We ran PBEsol+DMFT on Co₃Mn (P6₃/mmc, #194) (biaxially strained by +2% in the (0001) plane) and found that its coefficient of the T-linear term in the electronic heat capacity is 35.844 mJ/(mol K²).

We ran PBEsol+DMFT on a sheet of Co₂AsTe₂ (two monolayers stacked with a 180° twist, tellurium above tellurium) and found that its coefficient of the T-linear term in the electronic heat capacity is 8.210 mJ/(mol K²).

We ran PBEsol+DMFT on Mo₄WTa (Cmmm, #65) and found that its coefficient of the T-linear term in the electronic heat capacity is 7.470 mJ/(mol K²).

We ran PBEsol+DMFT on TiVWFe9 (R3m) and found that its coefficient of the T-linear term in the electronic heat capacity is 100.33 mJ/(mol K²).

When Rh₂PbS₆ (P-31m, #162) is calculated with PBEsol+DMFT, the coefficient of the T-linear term in the electronic heat capacity is 13.230 mJ/(mol K²).

We ran PBEsol+DMFT on a (110) slab of AlRhIrMg (F-43m, #216) (4.3 Å thick film) and found that its coefficient of the T-linear term in the electronic heat capacity is 8.308 mJ/(mol K²).

When VMgGe (P4/nmm, #129) (at p = 2 GPa) is calculated with PBEsol+DMFT, the coefficient of the T-linear term in the electronic heat capacity is 4.395 mJ/(mol K²).

We ran PBEsol+DMFT on Mo₄RuNb₃ (P4/mmm, #123) and found that its coefficient of the T-linear term in the electronic heat capacity is 21.288 mJ/(mol K²).

When CoFeSi (P6₃/mmc, #194) (cell parameters taken from FeCoGa) is calculated with PBEsol+DMFT, the coefficient of the T-linear term in the electronic heat capacity is 106.20 mJ/(mol K²).

We ran PBEsol+DMFT on Nb₂Ta₅ (I4/mmm, #139) and found that its coefficient of the T-linear term in the electronic heat capacity is 24.157 mJ/(mol K²).

We ran PBEsol+DMFT on Rh₃ScB₂ (P6/mmm, #191) and found that its coefficient of the T-linear term in the electronic heat capacity is 5.928 mJ/(mol K²).

We ran PBEsol+DMFT on Al₄CuRh₃ (Pmmm, #47) and found that its coefficient of the T-linear term in the electronic heat capacity is 7.384 mJ/(mol K²).

We ran PBEsol+DMFT on AuNbZr₂ (P4/mmm, #123) and found that its coefficient of the T-linear term in the electronic heat capacity is 10.356 mJ/(mol K²).

We ran PBEsol+DMFT on ZnNiPt₂ (I4/mmm, #139) and found that its coefficient of the T-linear term in the electronic heat capacity is 24.216 mJ/(mol K²).

We ran PBEsol+DMFT on Pt₃Pd₃Y₂Si (P1, #1) and found that its coefficient of the T-linear term in the electronic heat capacity is 7.038 mJ/(mol K²).

We ran PBEsol+DMFT on V2Fe (P-3m1) (at 2.5 GPa) and found that its coefficient of the T-linear term in the electronic heat capacity is 4.620 mJ/(mol K²).

We ran PBEsol+DMFT on V₂TaN₃ (R32, #155) and found that its coefficient of the T-linear term in the electronic heat capacity is 1.128 mJ/(mol K²).

We ran PBEsol+DMFT on the (11-20) surface of Cr2WMoN4 (P-6m2) (7.0 Å film) and found that its coefficient of the T-linear term in the electronic heat capacity is 33.024 mJ/(mol K²).

When Pt₂RhGe₄ (C2/m, #12) is calculated with PBEsol+DMFT, the coefficient of the T-linear term in the electronic heat capacity is 3.738 mJ/(mol K²).

We ran PBEsol+DMFT on Ni5Au (P4/mmm) and found that its coefficient of the T-linear term in the electronic heat capacity is 129.36 mJ/(mol K²).

We ran PBEsol+DMFT on PtPdCo₄Ni₂ (Pm, #6) and found that its coefficient of the T-linear term in the electronic heat capacity is 115.60 mJ/(mol K²).

When a (111) film of WNb (around 7 Å in thickness) is calculated with PBEsol+DMFT, the coefficient of the T-linear term in the electronic heat capacity is 4.992 mJ/(mol K²).

When Co₃CrS₄ (P-43m, #215) (biaxially strained by -1% in the (001) plane) is calculated with PBEsol+DMFT, the coefficient of the T-linear term in the electronic heat capacity is 21.768 mJ/(mol K²).

We ran PBEsol+DMFT on PdSc₂Sb₃ (P-4m2, #115) and found that its coefficient of the T-linear term in the electronic heat capacity is 7.962 mJ/(mol K²).